Calculated properties

InGaAl₂P₄ in R3m, No. 160 was studied in PBEsol, where its volume of the unit cell (hexagonal axes) equals 516.9 Å³ and its number of atoms in the cell equals 24.

TiW₃CN₃ in P3m1, No. 156 was studied in PBEsol, where its volume of the unit cell equals 79.73 Å³, its number of atoms in the cell equals 8 and its volume per atom equals 9.966 Å³.

Li₂ReO₃ in R-3c, No. 167 was studied in r²SCAN, where its volume of the unit cell (hexagonal axes) equals 315.7 Å³ and its number of atoms in the cell equals 36.

Hf₂WSe₃Te₃ in P3m1, No. 156 was studied in vdW-DF3-opt1, where its volume of the unit cell equals 226.5 Å³, its number of atoms in the cell equals 9 and its volume per atom equals 25.17 Å³.

NbW₂Se₆ in Cm, No. 8 was studied in GFN1-xTB (tight binding), where its volume of the unit cell equals 326.2 Å³ and its number of formula units Z equals 2.

Within r2SCAN+U, Sr2CoO4 in Ama2 is found to have a volume of the unit cell (Z = 4) of 435.1 Å³.

TiPtPd₂ in P4/mmm, No. 123 was studied in PET-OMAD-S (machine-learned potential), where its volume of the unit cell (Z = 1) equals 58.24 Å³ and its volume per atom equals 14.56 Å³.

BaMgO₂ in Pnma, No. 62 was studied in PET-OMat-S (machine-learned potential), where its volume of the unit cell (Z = 4) equals 260.7 Å³ and its volume per atom equals 16.29 Å³.

Within r2SCAN+U+rVV10, Be₂MnO₃ in Pbca, No. 61 is found to have a volume of the unit cell (24 atoms) of 207.8 Å³ and a volume per atom of 8.660 Å³.

Within vdW-DF-cx, CaH₄Se₂Br₂ in C2/m, No. 12 is found to have a volume of the unit cell (Z = 2) of 390.0 Å³.

Fe4Zr5Si3 in C2 was studied in PBEsol, where its volume of the unit cell equals 421.3 Å³, its number of atoms in the cell equals 24 and its volume per atom equals 17.55 Å³.

MgNiGe₂ in Cmcm, No. 63 was studied in r2SCAN+rVV10, where its volume of the unit cell equals 260.1 Å³, its number of atoms in the cell equals 16 and its volume per atom equals 16.25 Å³.

CsH in P6₃/mmc, No. 194 was studied in HSE06, where its volume of the unit cell equals 128.1 Å³ and its number of formula units Z equals 2.

Within SevenNet-0 (machine-learned potential), Ga₆PAs₅ in Cm, No. 8 is found to have a volume of the unit cell (Z = 2) of 557.3 Å³ and a volume per atom of 23.22 Å³.

Within SevenNet-0 (machine-learned potential), BaAl₂HfO₆ in Imm2, No. 44 is found to have a volume of the unit cell of 223.5 Å³, a number of atoms in the cell of 20 and a volume per atom of 11.18 Å³.

Ta₄FeCo in I422, No. 97 was studied in TM, where its volume of the unit cell equals 183.5 Å³ and its number of formula units Z equals 2.

NaMg₂ in Cmcm, No. 63 was studied in r²SCAN, where its volume of the unit cell (12 atoms) equals 307.1 Å³ and its volume per atom equals 25.59 Å³.

Ir₂ZnAl in I4/mmm, No. 139 was studied in N12, where its volume of the unit cell equals 107.2 Å³, its number of atoms in the cell equals 8 and its volume per atom equals 13.40 Å³.

Zr₄H₃F in I-42m, No. 121 was studied in PBEsol, where its volume of the unit cell equals 215.9 Å³, its number of formula units Z equals 2 and its volume per atom equals 13.49 Å³.

Heusler Ru2HfSn in Fm-3m was studied in HSE06, where its volume of the unit cell (16 atoms) equals 260.3 Å³ and its volume per atom equals 16.27 Å³.

Within MACE-MPA-0 (machine-learned potential), BaAl₂O₄ in Ama2, No. 40 is found to have a volume of the unit cell of 432.8 Å³ and a number of atoms in the cell of 28.

Within PBEsol, InGa in Fd-3m, No. 227 is found to have a volume of the unit cell of 353.4 Å³ and a number of formula units Z of 8.

Within rMS-RPBEl, CuAl₅ in P4/mmm, No. 123 is found to have a volume of the unit cell of 92.88 Å³ and a number of formula units Z of 1.

Within r²SCAN, NbNi₆Sb in Pmm2, No. 25 is found to have a volume of the unit cell of 98.08 Å³ and a number of atoms in the cell of 8.

Li₂BaNb₂O₇ in I4/mmm, No. 139 was studied in r²SCAN, where its volume of the unit cell (24 atoms) equals 286.9 Å³.

Within PBEsol, Mn₂Co₃Si in P6₃/mmc, No. 194 is found to have a volume of the unit cell (Z = 2) of 132.5 Å³.

zinc blende AlSb was studied in SevenNet-l3i5 (machine-learned potential), where its volume of the unit cell equals 242.6 Å³, its number of atoms in the cell equals 8 and its volume per atom equals 30.33 Å³.

In2NP in R3m was studied in LDA, where its volume of the unit cell (hexagonal axes) equals 237.5 Å³ and its number of formula units Z equals 3.

Within PBE0, Ba₂HfO₄ in I4/mmm, No. 139 is found to have a volume of the unit cell of 233.2 Å³ and a number of atoms in the cell of 14.

Within r²SCAN, kesterite-type Cu₂ZnGeSe₄ is found to have a volume of the unit cell of 348.6 Å³, a number of atoms in the cell of 16 and a volume per atom of 21.79 Å³.

Within TPSS, KAsTe2 in R3m is found to have a volume of the unit cell (hexagonal axes, 12 atoms) of 395.4 Å³.

Within PBEsol, Ni₂HfAs₂ in P-3m1, No. 164 is found to have a volume of the unit cell of 77.79 Å³ and a number of atoms in the cell of 5.